Q: What does HSE06+D3(BJ) give for C10H10I4N2Pt (C2/m)?
A: The energy of formation is -0.17 eV/atom.

Q: What does PBE+D3 give for Eu3Fe5O12 (Ia-3d)?
A: The energy of formation is -2.00 eV/atom.

Task: estimate the GGA-PBEsol result for InAl3Zn4La4 (Pm).
Answer: energy of formation -0.43 eV/atom

Task: estimate the r²SCAN result for Cu4Zr3Si4 (Immm).
Answer: energy of formation -0.62 eV/atom

Q: What does r²SCAN give for Y12Co5Al (Immm)?
A: The energy of formation is -0.13 eV/atom.

Task: estimate the r²SCAN result for Rh9Cr2W (R3m).
Answer: energy of formation -0.18 eV/atom

Q: What does MACE-MPA-0 (machine-learned potential) give for AgKIn2O2 (Cm)?
A: The energy of formation is -0.97 eV/atom.

Q: What does PET-OMAD-S (machine-learned potential) give for RuLaNaH6 (F-43m)?
A: The energy of formation is -0.42 eV/atom.

Task: estimate the r²SCAN result for Nb4SbS8 (P63/mmc).
Answer: energy of formation -1.14 eV/atom

Task: estimate the r²SCAN result for ZnGaAlAs2S (P3m1).
Answer: energy of formation -0.66 eV/atom

Q: What does r²SCAN give for Mg2NaIO6 (Pnnm)?
A: The energy of formation is -1.74 eV/atom.

Q: What does r²SCAN give for Lu3LaO6 (Cm)?
A: The energy of formation is -3.74 eV/atom.

Q: What does revPBE give for manganomanganic oxide (I4_1/amd)?
A: The energy of formation is -1.54 eV/atom.
In experiments on Mn3O4 (I41/amd), the formation enthalpy is -1386 kJ/mol (298 K).

Task: estimate the r2SCAN+rVV10 result for Pt2PdTe6 (P-31m).
Answer: energy of formation -0.40 eV/atom

Q: What does HSE06+D3 give for Ca2TeI2 (Immm)?
A: The energy of formation is -1.73 eV/atom.

Task: estimate the HSE06 result for CuAgSiS3 (Cc).
Answer: energy of formation -0.52 eV/atom

Q: What does r²SCAN give for Cu2MgLaGe2 (P-3m1)?
A: The energy of formation is -0.53 eV/atom.

Q: What does r2SCAN+rVV10 give for Hf2MoO7 (P-1)?
A: The energy of formation is -3.08 eV/atom.

Task: estimate the r2SCAN+rVV10 result for AgLaSrS3 (Pnma).
Answer: energy of formation -1.87 eV/atom

Task: estimate the optB88-vdW result for Ru11Si5 (Pm-3m) (remark: doubtful: it includes the strain energy of another functional's geometry).
Answer: energy of formation -0.06 eV/atom

Task: estimate the HSE06 result for Pb2Al2KCs (P4mm) (remark: doubtful: it includes the strain energy of another functional's geometry).
Answer: energy of formation -0.12 eV/atom

Task: estimate the r²SCAN result for ZrTiZnGa (I-4m2).
Answer: energy of formation -0.42 eV/atom

Task: estimate the r²SCAN result for CoNi2Mn (I4/mmm) (remark: doubtful: it includes the strain energy of another functional's geometry).
Answer: energy of formation -0.07 eV/atom

Task: estimate the r2SCANh result for Ca4SnAs4 (P-421c).
Answer: energy of formation -1.10 eV/atom

Q: What does r2SCAN+D3(BJ)+SOC give for C28H10F8Te4 (P2_1/c)?
A: The energy of formation is -0.19 eV/atom.

Q: What does r²SCAN give for Al2Ga9Mg (P6/mmm)?
A: The energy of formation is 0.10 eV/atom.

Task: estimate the r²SCAN result for CrNi6Sn (P4/mmm).
Answer: energy of formation -0.04 eV/atom

Q: What does r²SCAN give for PbPtTeO6 (P-31c)?
A: The energy of formation is -1.04 eV/atom.

Task: estimate the r²SCAN result for Nb2CAs MAX phase (P63/mmc).
Answer: energy of formation -0.76 eV/atom

Task: estimate the r²SCAN result for Ni2MoMgC (P4/mmm).
Answer: energy of formation 0.05 eV/atom

Task: estimate the r2SCAN+U result for Na2V2PO8SF3 (F222).
Answer: energy of formation -2.52 eV/atom

Q: What does mBEEF give for BaSiTeO6 (P-6c2)?
A: The energy of formation is -2.40 eV/atom.